Computed values

amorphous Ge23Se42Te35 by r²SCAN+rVV10 (remark: a learned potential made the glass; this method failed its lab check; its conductivities tend to be low) => Allen-Feldman thermal conductivity (600 K) 0.123 W/(m K)
intermetallic Ta<sub>4</sub>Ir<sub>5</sub> (I4/mmm) by r2SCAN => resistivity times mean free path along worst axis 21.9 ×10⁻¹⁶ Ω m²
Ca<sub>10</sub>Sb<sub>4</sub>O<sub>3</sub> (I4/mmm) by r2SCAN => interband ε2 (0.5 eV) 25, interband ε2 (0.75 eV) 13, interband ε2 (1 eV) 8.9, interband ε2 (1.25 eV) 3.7, interband ε2 (1.5 eV) 1.5, interband ε2 (2 eV) 1.0
chalcopyrite CdSiSb<sub>2</sub> by r²SCAN+rVV10 => band centre from the valence band top (filled shells, Sb 5p) -2.77 eV
calcium magnesium metasilicate (C2/c), V<sub>Mg</sub> center, in the growth limit that most favours this defect by r²SCAN with HSE06 band edges => formation energy with Fermi level in mid gap 1.61 eV
tungsten manganese boride (WMn<sub>2</sub>B<sub>4</sub>) (Immm), (011)-oriented surface, terminated by half a plane of W, with Mn beneath by r2SCAN => tensile surface stress averaged over directions 1.0 N/m
strontium titanium nitride (Sr<sub>5</sub>Ti<sub>2</sub>N<sub>6</sub>) (C2/c) by r2SCAN => energy of formation -1.27 eV/atom
intermetallic Fe<sub>3</sub>RhPd<sub>2</sub> (Cmmm) by r2SCAN => interband ε2 (0.5 eV) 34, interband ε2 (0.75 eV) 18, interband ε2 (1 eV) 16, interband ε2 (1.25 eV) 22, interband ε2 (1.5 eV) 28, interband ε2 (2 eV) 28
CuVO<sub>3</sub>F (P-1) by r2SCAN => distance to the next valence band of its spin 0.03 eV
lithium neodymium titanium oxide (LiNdTiO<sub>4</sub>) (P4/nmm) by r2SCAN => rms displacement along one axis at 298 K (Li) 0.114 Å, rms displacement along one axis at 298 K (Nd) 0.070 Å, rms displacement along one axis at 298 K (Ti) 0.064 Å, rms displacement along one axis at 298 K (O) 0.088 Å
double perovskite Ca<sub>2</sub>InOsO<sub>6</sub> by r2SCAN => electron mass (at 8° from the normal to the ab plane) 1.2 m_e, electron mass (along b) 1.8 m_e, electron mass (at 8° from a) 1.8 m_e
NaBa<sub>3</sub>Eu<sub>3</sub>Si<sub>6</sub>O<sub>20</sub> (Ama2) by r2SCAN => net moment 0.55 μB/atom
Zn2AlO2N (Cmc21) by r2SCAN => rms displacement along one axis at 0 K (Zn) 0.042 Å, rms displacement along one axis at 0 K (Al) 0.043 Å, rms displacement along one axis at 0 K (O) 0.052 Å, rms displacement along one axis at 0 K (N) 0.050 Å
cadmium pyroborate (P-1), H<sub>i</sub> center, in the growth limit that most favours this defect by r²SCAN with HSE06 band edges => formation energy with Fermi level at valence band top (charge +1) -1.82 eV, formation energy with Fermi level at valence band top (charge -1) 5.73 eV
C<sub>2</sub>H<sub>6</sub>Ag<sub>2</sub>N<sub>12</sub> (C2/c) by r²SCAN+rVV10 => energy above hull 296 meV/atom, cohesive energy 4.11 eV/atom, density 3.10 g/cm³
intermetallic Hf<sub>2</sub>Ni<sub>2</sub>Cu<sub>3</sub> (C2/m) by r2SCAN => colour CIELAB (L*) 78, colour CIELAB (a*) 1, colour CIELAB (b*) 2, colour CIELAB (C*) 2